According to Boltzmann equation in PET-MAD, on a structure that the potential relaxed and DFT didn't, Ga2SrAs2O7 (Pnma) (temperature: 300) has a Tr(κL)/3 at room temperature (BTE, ML interatomic potential) of 1.34 W/mK, a κL along the highest-κL direction (BTE, MLIP, 300 K) of 1.48 W/mK, a MLIP-BTE phonon thermal conductivity at room temperature, minimised over all directions of 1.22 W/mK, a ratio of largest to smallest principal lattice thermal conductivity at room temperature from the phonon Boltzmann equation with a machine-learnt potential of 1.21, an average isotopically pure lattice thermal conductivity at room temperature (BTE, machine-learning potential) of 1.34 W/mK and a mode-averaged relative phonon linewidth ⟨Γ/ω⟩ (MLFF + BTE, 300 K) of 2.81 %.
At the Boltzmann equation in PET-MAD, on a structure that the potential relaxed and DFT didn't level, CdIn2SnP4 (I-4) (temperature: 300) shows a Tr(κL)/3 at room temperature (BTE, ML interatomic potential) of 26.14 W/mK, a κL along the highest-κL direction (BTE, MLIP, 300 K) of 26.64 W/mK, a MLIP-BTE phonon thermal conductivity at room temperature, minimised over all directions of 25.14 W/mK, a ratio of largest to smallest principal lattice thermal conductivity at room temperature from the phonon Boltzmann equation with a machine-learnt potential of 1.06, an average isotopically pure lattice thermal conductivity at room temperature (BTE, machine-learning potential) of 27.35 W/mK and a mode-averaged relative phonon linewidth ⟨Γ/ω⟩ (MLFF + BTE, 300 K) of 0.38 %.
According to Boltzmann equation in PET-MAD, on a structure that the potential relaxed and DFT didn't, Sc2HfS5 (C2/m) (temperature: 300) has a Tr(κL)/3 at room temperature (BTE, ML interatomic potential) of 5.38 W/mK, a κL along the highest-κL direction (BTE, MLIP, 300 K) of 7.62 W/mK, a MLIP-BTE phonon thermal conductivity at room temperature, minimised over all directions of 3.14 W/mK, a ratio of largest to smallest principal lattice thermal conductivity at room temperature from the phonon Boltzmann equation with a machine-learnt potential of 2.43, an average isotopically pure lattice thermal conductivity at room temperature (BTE, machine-learning potential) of 5.41 W/mK and a mode-averaged relative phonon linewidth ⟨Γ/ω⟩ (MLFF + BTE, 300 K) of 1.80 %.
At the Boltzmann equation in PET-OMat, on a structure that the potential relaxed and DFT didn't level, Cr3Ni2RbCsO12 (P2_13) (temperature: 300) shows a Tr(κL)/3 at room temperature (BTE, ML interatomic potential) of 0.76 W/mK, a κL along the highest-κL direction (BTE, MLIP, 300 K) of 0.76 W/mK, a MLIP-BTE phonon thermal conductivity at room temperature, minimised over all directions of 0.76 W/mK, a ratio of largest to smallest principal lattice thermal conductivity at room temperature from the phonon Boltzmann equation with a machine-learnt potential of 1.00, an average isotopically pure lattice thermal conductivity at room temperature (BTE, machine-learning potential) of 0.76 W/mK and a mode-averaged relative phonon linewidth ⟨Γ/ω⟩ (MLFF + BTE, 300 K) of 7.03 %.